## NbVO2(AsO4)2 in P4/n, (001) surface
r2SCAN+rVV10 results
surface ionization potential (semilocal DFT): 9.05 eV
surface electron affinity at the semilocal level: 6.78 eV

## ordered Cd₀.₂₅Zn₀.₇₅O in Pmn2₁, (010) surface plane
r2SCAN+rVV10 results
surface ionization potential (semilocal DFT): 5.81 eV
surface electron affinity at the semilocal level: 5.07 eV